DFT results

MgCd7Te16 in P-1, #2 by strained cells' stresses (r2SCAN+rVV10) -> P-wave modulus (AMSET input) 71 GPa
AuAlTe2 in Ibam, #72, temperature: 600, bands: hse06, carriers: electrons, doping: 19 by strained cells' stresses (r2SCAN+rVV10) -> P-wave modulus (AMSET input) 44 GPa